Simulation summary

## CHf$_2$N$_4$ (space group P$\bar{3}$m1), V$_{N}$ defect, site 2d at 1/3 2/3 0.61
r²SCAN with HSE06 band edges results
remark: further charges may be stable
transition level above valence band (+3/+2): 1.03 eV
transition level below conduction band (+3/+2): 2.52 eV
transition level above valence band (+2/+1): 1.50 eV
transition level below conduction band (+2/+1): 2.05 eV
transition level above valence band (+1/0): 3.13 eV
transition level below conduction band (+1/0): 0.41 eV

## KGaH4 (space group Pnma), H vacancy, site 8d at 0.08 0.02 0.82
HSE06 results
remark: further charges may be stable
transition level above valence band (+1/0): 4.03 eV
transition level below conduction band (+1/0): 2.21 eV
transition level above valence band (0/-1): 4.33 eV
transition level below conduction band (0/-1): 1.91 eV